First-principles data

PBEsol predicts that rhombohedral AlBa2Pb (R3m, No. 160) has a volume of the conventional unit cell (hexagonal axes, Z = 3) of 514.3 Å³.
PBEsol predicts that scheelite-type hafnium silicate has a volume of the conventional unit cell of 230.2 Å³, a number of atoms in the cell of 24 and a volume per atom of 9.591 Å³.
PBEsol gives hexagonal PdSiSr (P6_3/mmc, No. 194) a volume of the conventional unit cell (6 atoms) of 137.6 Å³.
r2SCAN predicts that cubic InZr3 (Pm-3n, No. 223) has a volume of the conventional unit cell of 180.0 Å³, a number of atoms in the cell of 8 and a volume per atom of 22.50 Å³.
HSE06 gives tetragonal AgMg5Rh (P4/mmm, No. 123) a volume of the conventional unit cell of 138.8 Å³, a number of formula units Z of 1 and a volume per atom of 19.84 Å³.
r2SCAN gives orthorhombic AlPdSr (Pbcm, No. 57) a volume of the conventional unit cell (Z = 4) of 277.2 Å³.
r²SCAN+rVV10 gives tetragonal AsCl5Rb2 (I4mm, No. 107) a volume of the conventional unit cell (Z = 2) of 478.6 Å³ and a volume per atom of 29.91 Å³.
r2SCAN predicts that orthorhombic Ag4AuZn8 (Pmm2, No. 25) has a volume of the conventional unit cell of 202.3 Å³ and a number of formula units Z of 1.
r2SCAN predicts that wurtzite cadmium sulfide (P6_3mc, No. 186) has a volume of the conventional unit cell (Z = 2) of 101.9 Å³.
PBEsol predicts that cubic AlC4CuN4 (P-43m, No. 215) has a volume of the conventional unit cell of 195.9 Å³ and a number of formula units Z of 1.
r²SCAN+rVV10 predicts that hexagonal Ge5Sb2Te8 has a volume of the conventional unit cell of 425.7 Å³, a number of formula units Z of 1 and a volume per atom of 28.38 Å³.
MACE-MPA-0 (machine-learned potential) predicts that VAl2 (P6/mmm) has a volume of the conventional unit cell of 43.75 Å³ and a number of formula units Z of 1.
r2SCAN gives orthorhombic CuNaSe4Y2 (Cmcm, No. 63) a volume of the conventional unit cell of 778.9 Å³, a number of formula units Z of 4 and a volume per atom of 24.34 Å³.
PET-MAD-S 1.6 (machine-learned potential) predicts that orthorhombic SbSc5Te4 (Immm, No. 71) has a volume of the conventional unit cell (20 atoms) of 510.1 Å³ and a volume per atom of 25.50 Å³.
r²SCAN+rVV10 predicts that orthorhombic AgCs2NbS4 (Fddd, No. 70) has a volume of the conventional unit cell (64 atoms) of 2031 Å³.
r2SCAN gives tetragonal O2STeZr2 (P4mm, No. 99) a volume of the conventional unit cell (6 atoms) of 108.8 Å³.
SevenNet-l3i5 (machine-learned potential) predicts that monoclinic pentalithium gallate (P2/m, No. 10) has a volume of the conventional unit cell (10 atoms) of 85.24 Å³ and a volume per atom of 8.524 Å³.
HSE06 gives tetragonal AsCaK (P4/nmm, No. 129) a volume of the conventional unit cell of 201.9 Å³, a number of formula units Z of 2 and a volume per atom of 33.65 Å³.
AM05 predicts that trigonal GeSi (P-3m1, No. 164) has a volume of the conventional unit cell of 172.8 Å³, a number of formula units Z of 4 and a volume per atom of 21.60 Å³.
r2SCAN gives orthorhombic Co2InLuO6 (Pmc2_1, No. 26) a volume of the conventional unit cell (20 atoms) of 197.8 Å³ and a volume per atom of 9.890 Å³.
TM gives tetragonal Fe6GaGe (P4/mmm, No. 123) a volume of the conventional unit cell (8 atoms) of 93.83 Å³ and a volume per atom of 11.73 Å³.
r²SCAN+SOC gives FrLuSe2 (R-3m) a volume of the conventional unit cell (hexagonal axes) of 384.0 Å³ and a number of atoms in the cell of 12.
SCAN predicts that hexagonal Mg4SSe3 (P-6m2, No. 187) has a volume of the conventional unit cell of 188.1 Å³, a number of atoms in the cell of 8 and a volume per atom of 23.51 Å³.
PET-OMat-S (machine-learned potential) gives triclinic Al4GeS10Si (P1, No. 1) a volume of the conventional unit cell (16 atoms) of 398.9 Å³.
r2SCAN predicts that monoclinic Co2CuIn4 (C2/m, No. 12) has a volume of the conventional unit cell (14 atoms) of 254.7 Å³ and a volume per atom of 18.19 Å³.
rev-vdW-DF2 predicts that LiHF2 (R-3m) has a volume of the conventional unit cell (hexagonal axes, 12 atoms) of 103.1 Å³.
PBEsol gives tetragonal Cd2MgS3 (I-4m2, No. 119) a volume of the conventional unit cell (Z = 2) of 288.1 Å³ and a volume per atom of 24.00 Å³.
vdW-DF-C09 predicts that SrPbH4 (P4/nmm) has a volume of the conventional unit cell of 173.2 Å³ and a number of formula units Z of 2.
PBEsol gives Ru3Cu2Co7 (P3m1) a volume of the conventional unit cell of 137.3 Å³ and a number of formula units Z of 1.
GFN1-xTB (tight binding) predicts that In5NAs4 (Imm2) has a volume of the conventional unit cell (Z = 2) of 497.9 Å³ and a volume per atom of 24.89 Å³.
PBEsol predicts that orthorhombic CaCs2Te2 (Ibam, No. 72) has a volume of the conventional unit cell of 963.8 Å³ and a number of formula units Z of 4.
LDA gives trigonal GeSi11 (P3m1, No. 156) a volume of the conventional unit cell of 236.8 Å³, a number of atoms in the cell of 12 and a volume per atom of 19.73 Å³.